Calculated properties

SnCo3Ge2 (P6/mmm, No. 191) by PBEsol → cell volume V 84.96 Å³, number of atoms in the cell 6
cubic CsGeBr3 by PBEsol → unit cell volume (5 atoms) 163.9 Å³, volume per atom 32.77 Å³
LiCoF4 (P2_1/c, No. 14) by PBE (remark: not the ground state) → volume of the unit cell 135.7 Å³, number of atoms in the cell 12
TiSTe (P3m1, No. 156) by PBE+D3(BJ) → cell volume 65.15 Å³, number of formula units Z 1
HfTiSn (P-62m, No. 189) by r2SCAN+SOC → volume of the unit cell (9 atoms) 183.3 Å³, volume per atom 20.37 Å³
Ta2CrC3 (P-3m1, No. 164) by PBEsol → cell volume 61.05 Å³, number of atoms in the cell 6
Ca23CuF48 (Cmmm) by HSE06 → cell volume (144 atoms) 1951 Å³, volume per atom 13.55 Å³
VRh5Zn2 (I4/mmm, No. 139) by r2SCAN → unit cell volume (16 atoms) 214.6 Å³
Zn3Sb2P4 (P-43m, No. 215) by r2SCAN → unit cell volume (9 atoms) 212.3 Å³, volume per atom 23.59 Å³
Mg2Cd3Hg3Se2Te6 (P1) by PBEsol (remark: doubtful: it relaxed to a cell whose proportions differ from the given one's by over 8%) → volume of the unit cell (16 atoms) 522.3 Å³, volume per atom 32.64 Å³
Ti2NbVSi4 (Pmmm, No. 47) by PET-OMAD-S (machine-learned potential) → unit cell volume (8 atoms) 113.3 Å³
Sn2Ge3Se2Te3 (Imm2, No. 44) by r2SCAN → volume of the conventional unit cell 565.5 Å³, number of formula units Z 2, volume per atom 28.27 Å³
LiCaYMg3N4 (P1, No. 1) by r2SCAN → volume of the unit cell 251.4 Å³, number of formula units Z 2
C13H14BrNO (P2_1, No. 4) by r2SCAN+rVV10 → cell volume V (Z = 2) 581.4 Å³
Cs3BP2 (C2/c, No. 15) by r2SCAN+rVV10 → volume of the conventional unit cell (24 atoms) 864.5 Å³
ordered Sn0.5Si0.5O2 (P2_1, No. 4) by PBE → unit cell volume (12 atoms) 224.8 Å³
GdZn7TiV15O48 (P1) by r2SCAN → cell volume V (72 atoms) 805.7 Å³
CaAlAs (I4/mmm) by optB86b-vdW → cell volume (12 atoms) 257.6 Å³, volume per atom 21.47 Å³
SrPdSb (Cmcm) by r2SCAN → unit cell volume (12 atoms) 329.5 Å³
AgIn2Br7 (R-3m, No. 166) by vdW-DF-cx → unit cell volume (hexagonal axes, 30 atoms) 882.9 Å³
TiSi2 (Immm, No. 71) by r2SCAN+D3(BJ) → cell volume V 81.88 Å³, number of atoms in the cell 6
Nb3B2 (P4/mbm, No. 127) by r2SCAN → unit-cell volume 126.7 Å³, number of formula units Z 2
β-GaS by PBEsol+D3(BJ) → unit cell volume (8 atoms) 165.1 Å³, volume per atom 20.64 Å³
La3Ti3Al2C2 (Fmmm, No. 69) by OFR2 → volume of the conventional unit cell (Z = 4) 821.0 Å³